Within rigid-ion Morse (force field), gahnite (zinc aluminate) is found to have a volume of the conventional unit cell of 522.1 Å³ and a number of atoms in the cell of 56.
Within vdW-DF3-opt2, trigonal Be₆S₅O [P31m, #157] is found to have a unit-cell volume of 153.8 Å³, a number of atoms in the cell of 12 and a volume per atom of 12.82 Å³.
Within r2SCAN+D4, Th2HfTe6 [R-3] is found to have a conventional cell volume (hexagonal axes) of 1013 Å³ and a number of atoms in the cell of 27.
Within GGA-PBEsol, tetragonal Ti₂VRh [P4/mmm, #123] is found to have a volume of the unit cell (4 atoms) of 57.54 Å³.
Within r²SCAN, trigonal ordered HfNi₂Ga₀.₅Al₀.₅ [P3̄m1, #164] is found to have a unit-cell volume (8 atoms) of 113.3 Å³.
tetragonal KLi₂SbSe₄ [I4̄2m, #121] was studied in GGA-PBEsol, where its cell volume V equals 426.0 Å³ and its number of formula units Z equals 2.
hexagonal LiZrNO [P6̄m2, #187] was studied in r²SCAN, where its cell volume V equals 48.80 Å³ and its number of atoms in the cell equals 4.
monoclinic Sr₃SnSe₂S₂ [Cm, #8] was studied in r2SCAN+rVV10, where its unit-cell volume (Z = 2) equals 456.6 Å³.
Within r2SCAN+rVV10, trigonal Sc₂CF₂ [P3̄m1, #164] is found to have a volume of the unit cell of 60.77 Å³ and a number of formula units Z of 1.
LuAgSi [P-62m] was studied in GGA-PBEsol, where its conventional cell volume (9 atoms) equals 165.1 Å³ and its volume per atom equals 18.35 Å³.
Within r2SCAN+rVV10, monoclinic Nb₃Mo₂WC₂N₄ [Cm, #8] is found to have a volume of the conventional unit cell (Z = 2) of 252.9 Å³.
B20 manganese silicide was studied in MACE-MPA-0 (machine-learned potential), where its unit cell volume (8 atoms) equals 94.13 Å³ and its volume per atom equals 11.77 Å³.
tetragonal HfVO₄ [I4₁md, #109] was studied in GGA-PBEsol, where its conventional cell volume (Z = 4) equals 265.0 Å³ and its volume per atom equals 11.04 Å³.
tetragonal AuNi₂Zn [I4̄m2, #119] was studied in HSE06, where its cell volume equals 103.5 Å³ and its number of atoms in the cell equals 8.
orthorhombic CaEuFe₄Si₄ [Cmmm, #65] was studied in HSE06 (remark: doubtful), where its unit cell volume equals 343.4 Å³ and its number of formula units Z equals 2.
Within HSE06, tetragonal LaOs₂Al₂B [P4/mmm, #123] is found to have a volume of the conventional unit cell of 100.1 Å³ and a number of formula units Z of 1.
trigonal ZrWS₃Se [P3m1, #156] was studied in LDA, where its unit cell volume (6 atoms) equals 116.7 Å³.
cubic Na₅Li₃ [Im3̄m, #229] was studied in WC, where its unit cell volume equals 489.7 Å³ and its number of formula units Z equals 2.
orthorhombic GeRuS [Pmn2₁, #31] was studied in r²SCAN, where its cell volume V (Z = 2) equals 95.64 Å³.
monoclinic Zr₃PtB₃ [P2/m, #10] was studied in r²SCAN, where its cell volume equals 760.5 Å³, its number of atoms in the cell equals 56 and its volume per atom equals 13.58 Å³.
Within r²SCAN, rhombohedral ordered KPbAs₀.₅P₀.₅ [R3m, #160] is found to have a cell volume (hexagonal axes) of 586.8 Å³ and a number of atoms in the cell of 18.
Within MS-B86bl, orthorhombic NbWMo₄ [Cmmm, #65] is found to have a unit-cell volume of 191.1 Å³ and a number of formula units Z of 2.
Mg2SSe [P3m1] was studied in GGA-PBE, where its volume of the unit cell (4 atoms) equals 99.74 Å³ and its volume per atom equals 24.93 Å³.
Within r²SCAN, orthorhombic ordered In₀.₅Ga₀.₅P₀.₂₅As₀.₇₅ [Cmm2, #35] is found to have a unit-cell volume of 397.4 Å³ and a number of atoms in the cell of 16.